r²SCAN+U predicts that potassium chromate(V) (K$_{3}$CrO$_{4}$) (No. 121) has a unit-cell volume (16 atoms) of 291.0 Å³.